First-principles data

## RbTlThBr6 [P-31c]
r2SCAN+rVV10 results
energy above hull: 67 meV/atom
cohesive energy: 3.77 eV/atom
density: 4.56 g/cm³
formation energy with spin-orbit coupling: -1.706 eV/atom

## La2ZrPd9 [P4/mmm]
DFT (r2SCAN) results
plasma energy: 3.9 eV
root mean square Fermi speed: 0.65 ×10⁶ m/s
coupling weighted logarithmic mean phonon energy: 13 meV
coupling weighted root mean square phonon energy: 15 meV
lambda times mean square phonon energy: 30 meV²
phonon energy below which half of lambda lies: 14 meV

## LaNb3O9 [C2/m]
DFT (r2SCAN) results
density: 5.07 g/cm³

## ZrO2 [C2/m]
DFT (PBEsol) results
lowest optical phonon at the zone centre (negative if imaginary): 95.42 cm⁻¹
mean electronic relative permittivity: 4.344
long-wavelength refractive index (mean over directions): 2.084
experimental value: ZrO2 (cubic, Fm-3m): refractive index = 2.15 (single crystal, at 589 nm); ZrO2 (phase not stated): electronic permittivity = 4.84

## Ta4WRh [P4/mmm]
DFT (r2SCAN) results
mean Bader basin volume (Ta): 15.9 Å³
mean Bader basin volume (W): 18.8 Å³
mean Bader basin volume (Rh): 19.0 Å³

## MgPt4Ni2Pd2 [Imm2]
DFT (LDA) results
calculated band gap: 0.00 eV

## Cs2AgYbCl6 [Fm-3m]
hybrid DFT (HSE06) results
sizes of the largest moments within atomic spheres (Yb): 0.98 μB

## MgAl2SiN4 [I-42m], Al_Si defect, in the growth environment that most promotes this defect
r2SCAN with HSE06 band edges results
remark: further charges may be stable
formation energy with Fermi level at valence band top (charge 0): 2.00 eV
formation energy with Fermi level at valence band top (charge -1): 3.23 eV

## Ba3SrSi8O8N8 [P1]
DFT (r2SCAN) results
distance to the next valence band: 0.14 eV

## cinnabar-type mercury selenide
r2SCAN+rVV10 results
mean Bader basin volume (Hg): 24.8 Å³
mean Bader basin volume (Se): 27.4 Å³

## Sr2BiNiO6 [P21/c]
r2SCAN+U results
elastic constant (C11): 198 GPa
elastic constant (C12): 93.8 GPa
elastic constant (C13): 103 GPa
elastic constant (C22): 213 GPa
elastic constant (C23): 86.9 GPa
elastic constant (C33): 154 GPa

## CoPtNi2N [P4/mmm]
vdW-DF-cx results
remark: not the ground state
density of states within about 0.4 eV of the Fermi level: 1.432 states/eV per atom
largest spin moment on one atom: 1.231 μB